r²SCAN run on MgPdPt2 (P4/mmm) finished: energy above hull = 3 meV/atom, cohesive energy = 4.86 eV/atom, states at Fermi level = 1.01 per eV per atom, unenhanced Sommerfeld coefficient = 9.52 mJ/(mol K²), density = 14.25 g/cm³, formation energy with spin-orbit coupling = -0.552 eV/atom
r²SCAN run on amorphous Co79Zr13Si8 (remark: a learned potential made the glass) finished: vibrational entropy at 300 K = 3.66 k_B per atom, zero-point energy = 35.9 meV/atom
PBEsol+DMFT run on TiFe4Pd (F-43m), on the lattice of ZrFe4Pd finished: electronic heat capacity coefficient γ = 191.94 mJ/(mol K²)
r2SCAN, harmonic, at constant volume run on CaPd5 (P6/mmm) finished: harmonic heat capacity at 298 K by r2SCAN = 143.4 J/(mol K)
r²SCAN run on monoclinic Mo₈W₂Ta (C2/m) finished: energy above hull = 4 meV/atom, cohesive energy = 6.32 eV/atom, states at Fermi level = 0.45 per eV per atom, unenhanced Sommerfeld coefficient = 11.7 mJ/(mol K²), density = 12.52 g/cm³, formation energy with spin-orbit coupling = -0.051 eV/atom
r2SCAN+rVV10 run on hexagonal MnLa₆Sb₂ (P6̄2m) finished: energy above hull = 33 meV/atom, cohesive energy = 4.52 eV/atom, states at Fermi level = 0.64 per eV per atom, unenhanced Sommerfeld coefficient = 13.50 mJ/(mol K²), density = 6.39 g/cm³, formation energy with spin-orbit coupling = -0.698 eV/atom
r2SCAN+rVV10 run on rhombohedral Bi₂AuCa₄ (R3̄m) finished: energy above hull = 109 meV/atom, cohesive energy = 3.43 eV/atom, states at Fermi level = 0.50 per eV per atom, unenhanced Sommerfeld coefficient = 8.26 mJ/(mol K²), density = 6.04 g/cm³, formation energy with spin-orbit coupling = -0.874 eV/atom
r²SCAN run on tetragonal NiMg₃Y₄ (P4/mmm) finished: energy above hull = 37 meV/atom, cohesive energy = 3.43 eV/atom, states at Fermi level = 0.78 per eV per atom, unenhanced Sommerfeld coefficient = 14.80 mJ/(mol K²), density = 3.99 g/cm³
r²SCAN run on Y2Sc4Al3C3 (C2/c) finished: energy above hull = 69 meV/atom, cohesive energy = 5.39 eV/atom, states at Fermi level = 0.49 per eV per atom, unenhanced Sommerfeld coefficient = 13.8 mJ/(mol K²), density = 3.58 g/cm³
PBEsol+DMFT run on Pd2Ni3GeSi3 (Amm2), (010) surface, 10.7 Å film finished: electronic heat capacity coefficient γ = 10.872 mJ/(mol K²)
PBEsol+DMFT run on MoPt2Cu (Pmmm) finished: electronic heat capacity coefficient γ = 7.412 mJ/(mol K²)
r²SCAN run on cubic Rh₅CuS₈ (F4̄3m) finished: energy above hull = 40 meV/atom, cohesive energy = 4.47 eV/atom, states at Fermi level = 0.44 per eV per atom, unenhanced Sommerfeld coefficient = 14.6 mJ/(mol K²), density = 5.84 g/cm³
r2SCAN+rVV10 run on BaRu2Sb2 (I4/mmm) finished: energy above hull = 58 meV/atom, cohesive energy = 4.76 eV/atom, states at Fermi level = 0.32 per eV per atom, unenhanced Sommerfeld coefficient = 3.75 mJ/(mol K²), density = 8.04 g/cm³, formation energy with spin-orbit coupling = -0.520 eV/atom
r²SCAN run on MoB (I41/amd) finished: superconducting gap = 0.099 meV, London penetration depth = 42 nm, coherence length = 950 nm, Sommerfeld coefficient with phonon enhancement = 2.0 mJ/(K² mol of formula units), states of both spins at Fermi level = 0.31 per eV per atom, plasma energy = 5.6 eV; vs experiment: MoB (phase not stated): Sommerfeld coefficient 2.32 mJ/(mol K²)
r²SCAN run on AgAlSiO4 (I-4) finished: lowest optical phonon at the zone centre (negative if imaginary) = 74.90 cm⁻¹, mean linear thermal expansion coefficient at 300 K = 6.768 10⁻⁶/K, mean Grüneisen parameter at 300 K = 0.797, heat capacity at constant pressure at 300 K = 118.51 J/(mol K), entropy at 298.15 K = 134.33 J/(mol K)
PBEsol+DMFT run on monoclinic Ru₄LiNa₃O₈ (C2/m) finished: electronic heat capacity coefficient γ = 39.55 mJ/(mol K²)